Simulation summary

According to SG4, SrMg₂Se₃ (Immm) has a unit cell volume of 281.2 Å³ and a number of formula units Z of 2.
According to r²SCAN+rVV10, MgNi₂Sn₄ (I4/mcm) has a unit cell volume of 582.4 Å³ and a number of formula units Z of 4.
At the r²SCAN level, CoPt₂Cu (P4/mmm) shows a cell volume V of 53.98 Å³, a number of formula units Z of 1 and a volume per atom of 13.49 Å³.
According to LDA, Mo2IrNi (P4/mmm) has a unit cell volume (Z = 1) of 53.39 Å³.
According to r²SCAN, half-Heusler MnNiSb has a unit cell volume of 204.7 Å³ and a number of formula units Z of 4.
According to PET-OMAD-S+D3(BJ) (machine-learned potential), ordered Mg₀.₂Zn₀.₈S₀.₈Se₀.₂ (R3m) has a unit cell volume (hexagonal axes, 30 atoms) of 596.1 Å³.
According to HSE06, Mn2Pt3 (I4/mmm) (remark: not the ground state) has a unit cell volume (Z = 2) of 152.7 Å³.
According to PBE, Sr₂ZrCAs₄ (C2/m) has a unit-cell volume of 347.7 Å³ and a number of atoms in the cell of 16.
At the PBE level, Cs₂Ga₂SO₃ (R3̄m) shows a unit cell volume (hexagonal axes, Z = 3) of 550.4 Å³ and a volume per atom of 22.93 Å³.
According to vdW-DF-cx, Bi₃SbTe₆ (R3m) has a unit-cell volume (hexagonal axes, Z = 3) of 1030 Å³ and a volume per atom of 34.33 Å³.
According to optB86b-vdW, rhombohedral GaF₃ has a unit cell volume (hexagonal axes) of 277.2 Å³ and a number of formula units Z of 6.
According to r²SCAN+rVV10, YZrF6 (Fm-3m) has a unit cell volume of 624.4 Å³ and a number of atoms in the cell of 32.
According to r²SCAN, GaAlO3 (Cc) has a volume of the unit cell of 275.1 Å³ and a number of formula units Z of 4.
According to r²SCAN, Sr(BrO3)2·H2O (C2/c) has a conventional cell volume of 632.6 Å³, a number of atoms in the cell of 48 and a volume per atom of 13.18 Å³.
According to r²SCAN+rVV10, Ge4Te3Se (R3m) has a unit cell volume (hexagonal axes) of 633.6 Å³, a number of atoms in the cell of 24 and a volume per atom of 26.40 Å³.
At the PET-OMat-S (machine-learned potential) level, ZrVSn (I4/mmm) shows a unit cell volume (Z = 4) of 237.6 Å³.
According to PBEsol, YScAl2N4 (Pmm2) has a unit cell volume (8 atoms) of 85.31 Å³ and a volume per atom of 10.66 Å³.
At the r²SCAN+rVV10 level, Cs₂AuBr (Fm3̄m) shows a unit cell volume of 608.5 Å³ and a number of formula units Z of 4.
At the r²SCAN level, CsNb₃SnSb₄ (P6/mmm) shows a unit-cell volume (Z = 1) of 277.1 Å³ and a volume per atom of 30.79 Å³.
According to r²SCAN, Na₂NbO₂(AsO₄) (C2/c) has a unit cell volume of 1088 Å³ and a number of atoms in the cell of 80.
At the r²SCAN level, CrCuAl₂ (P4/mmm) shows a volume of the conventional unit cell (4 atoms) of 54.72 Å³.
According to r²SCAN, LaPd₂O₃ (Pmmn) has a conventional cell volume (12 atoms) of 177.0 Å³.
At the r²SCAN level, Ni₄BeSi (P4/mmm) shows a cell volume of 118.0 Å³ and a number of formula units Z of 2.
At the PET-OMat-S (machine-learned potential) level, ordered In₀.₅Al₀.₅N (P3m1) shows a unit cell volume of 53.00 Å³ and a number of atoms in the cell of 4.